* RbKS (Pnma): HSE electronic permittivity 3.21, refractive index 1.79, birefringence 0.007, reflectance below the gap 0.080, electronic polarisability 9.60 Å³ per formula unit
* Li2Ti3Pd2AuInAl2 (P3m1): B3LYP density 6.02 g/cm³, energy above competing phases 135 meV/atom